{"formula": "InSeI", "sg": "P3m1", "xc": "r2SCAN+rVV10", "conventional cell volume (3 atoms) [Å³]": 93.18}
{"formula": "cubic Mn4Mo3O13", "sg": "P-43m, #215", "xc": "r2SCAN+U", "conventional cell volume (Z = 1) [Å³]": 631.0}